Computed values

crystal & space group & case & theory & remark & result \\
\hline
aramayoite (Ag3BiSb2S6) & - & - & r2SCAN & - & elastic stiffness C45 -2.6 GPa; elastic stiffness C46 -1.1 GPa; elastic stiffness C56 -1.5 GPa \\
ordered BeSe0.75S0.25 & No. 38 & - & r2SCAN+D3(BJ) & - & enthalpy of formation -0.94 eV atom⁻¹ \\
NaAgPuCl5 & C2/c & - & r2SCAN+U & - & J_s 0.25 T \\
MgW2O6 & No. 31 & - & r2SCAN+U & - & density-of-states mass of conduction electrons 2.6 m_e; effective density of states for electrons at T = 300 K 1e+20 per cm³; energy of the next same-spin conduction band above the lowest conduction band 0.41 eV; m_h 1.9 m_e; density of states effective mass of holes 2.0 m_e; effective density of states in the valence band at 300 K 7e+19 per cm³ \\
FrNa2BS3 & Pmmn & - & r2SCAN+rVV10 & - & number of electrons in occupied 2p states per B atom 2.3; number of electrons in occupied 3p states per S atom 4.9; occupied S 3p band center relative to the valence band maximum -2.07 eV \\
Pd3As2S8 & No. 164 & - & r2SCAN+rVV10 & - & electron eff. mass (ab plane) 0.42 m_e; conduction-band effective mass along c 0.91 m_e \\
CdZn2O3 & No. 9 & - & r2SCAN & - & mean atomic volume 13.1 Å³ per atom \\
RaPaO2N & No. 123 & - & r2SCAN + spin-orbit coupling & - & spin splitting ΔE_VB 0.00 meV; spin-splitting coefficient α_VB 0.00 eV Å; energy separation of the spin-split conduction bands 0.00 meV; spin-splitting parameter α of the conduction band 0.00 eV Å \\
In2TeMoO8 & Cmmm & (010) surface, 10.4 Å film & mBEEF & doubtful: it includes the strain energy of another functional's geometry & surface formation energy 0.36 J m⁻² \\
LaYO3 & No. 148 & -1.5% biaxial strain in the (11-20) plane & HSE06 & - & theoretical lowest direct bandgap 5.920 eV; elastic strain energy 4.128 meV/atom; average in-plane stress (tensile positive) -2.818 GPa \\
MgSr & Pm-3m & - & BLYP & - & elastic tensor component C44 15.72 GPa; longitudinal acoustic velocity (polycrystalline average) 3.839 km/s; S-wave velocity of the polycrystalline material 2.267 km/s; Debye characteristic temperature from elastic data 222.5 K \\
Ti3AlCN & No. 164 & - & r2SCAN & - & enthalpy of formation -1.22 eV atom⁻¹ \\
Er3NiSi3 & No. 12 & - & r2SCAN & - & real part of the dielectric function at 633 nm 6.0; imaginary permittivity ε″ at 633 nm 14 \\
RhPt8Ga6 & No. 148 & - & r2SCAN & - & interband part of Im ε(ω) at a photon energy of 0.5 eV 60; interband part of Im ε(ω) at a photon energy of 0.75 eV 42; interband part of Im ε(ω) at a photon energy of 1 eV 27; interband part of Im ε(ω) at a photon energy of 1.25 eV 24; interband part of Im ε(ω) at a photon energy of 1.5 eV 24; interband part of Im ε(ω) at a photon energy of 2 eV 18 \\
Ba7SbS5 & Cmcm & - & r2SCAN+rVV10 & - & number of electrons outside the atoms per formula unit 0.14 \\
ZnSe(110)/orthorhombic CaSnO3(100) heterojunction, fit 2 & - & - & r2SCAN+rVV10 with HSE06 band edges & - & valence band offset E_v(ZnSe) − E_v(CaSnO3) 2.79 eV; conduction band offset E_c(ZnSe) − E_c(CaSnO3) 0.927 eV \\
Mn2Ni9In & No. 123 & - & r2SCAN & - & In quadrupolar coupling constant C_Q (absolute value) 17.5 MHz; maximum indium nuclear quadrupole resonance (NQR) frequency 2.91 MHz \\
Zr6FeZn & I4/mmm & - & r2SCAN & - & DOS(E_F) 0.76 per eV per atom \\
pseudobrookite-type Sc2TiO5 & - & - & HSE06+BSE & - & E_b^exc of the direct-exciton ground state 0.903 eV; lowest optically allowed excitonic transition energy 4.104 eV; refractive index n at 589 nm with electron-hole interaction 2.189 \\
PtVO4 & I41md & - & r2SCAN & - & ΔE to next VB (same spin) 0.11 eV \\
CuTi4S8 & No. 216 & - & r2SCAN & - & number of electrons in occupied 3d states per Cu atom 9.6; occupied Cu 3d band centre relative to E_F -2.59 eV; number of electrons in occupied 3d states per Ti atom 2.6; occupied Ti 3d band centre relative to E_F -3.60 eV; number of electrons in occupied 3p states per S atom 4.6; occupied S 3p band centre relative to E_F -3.75 eV \\
Sc2WFe3 & No. 194 & - & r2SCAN & - & interband part of Im ε(ω) at a photon energy of 3 eV 17; interband part of Im ε(ω) at a photon energy of 5 eV 9.1 \\
CaScIn & No. 194 & - & r2SCAN & - & nearest-neighbour Sc–In distance 2.99 Å; Ca–Ca nearest-neighbor distance 3.42 Å \\
AgOF & P-1 & - & r2SCAN & - & shear modulus G 5.3 GPa; tensile modulus 14.9 GPa; Poisson coefficient 0.42; crystallographic density D_x 5.28 g/cm3; bulk modulus (K) 16.4 GPa; universal anisotropy index (5G_V/G_R + K_V/K_R − 6) 10 \\
HfSe & No. 187 & - & r2SCAN & metallic, and in good metals electrons carry most of the heat & B/G 1.65; longitudinal speed of sound 4.72 km/s; sound velocity v_T (shear mode) 2.74 km/s; average sound speed v_avg 3.04 km/s; Debye temperature 337 K; minimum lattice thermal conductivity 0.79 W/(m K) \\
SrPd9Ge3 & No. 12 & - & r2SCAN & - & enthalpy of formation -0.46 eV atom⁻¹ \\
SrZn2 & No. 74 & neutral point defect V_{Sr}, Sr-rich & r2SCAN & - & defect formation enthalpy ΔH_f 1.95 eV \\
ordered K0.5Na0.5PbCl3 & No. 146 & - & r2SCAN+rVV10 & - & number of electrons in occupied 3p states per K atom 6.0; occupied K 3p band center relative to the valence band maximum -12.02 eV; number of electrons in occupied 6s states per Pb atom 2.0; occupied Pb 6s band center relative to the valence band maximum -6.18 eV; number of electrons in occupied 6p states per Pb atom 1.2; number of electrons in occupied 3p states per Cl atom 5.6 \\
Na5Ho4Si4O16F & No. 82 & - & HSE06 & 4f levels left out & theoretical direct gap E_g^dir 6.75 eV \\
Ge/In0.125Al0.375Ga0.5As heterojunction grown on Ge(110) & - & - & HSE06 + spin-orbit coupling & this method failed a lab check: barrier for electrons & conduction band offset E_c(In0.125Al0.375Ga0.5As) − E_c(Ge) 0.249 eV \\
Pnma GeSe(100) on C2/m Ga4GeO8(20-1) & - & - & r2SCAN+rVV10 with HSE06 band edges & - & valence band offset E_v(GeSe) − E_v(Ga4GeO8) 4.31 eV; conduction band offset E_c(GeSe) − E_c(Ga4GeO8) 1.40 eV \\
Sr6AuZn & I4/mmm & - & r2SCAN & - & Bader partial charge averaged over Sr sites 0.61 e; Bader partial charge averaged over Au sites -1.98 e; Bader partial charge averaged over Zn sites -1.70 e \\